Task: estimate the SCAN result for zinc-blende cadmium sulfide in No. 216.
Answer: CBM effective mass 0.15 m_0
As measured, CdS (P63mc) has an electron mass of 0.2 m_e (300 K).

Q: What does r²SCAN give for AlZnAsSe in No. 25?
A: The CBM effective mass is 0.18 m_0.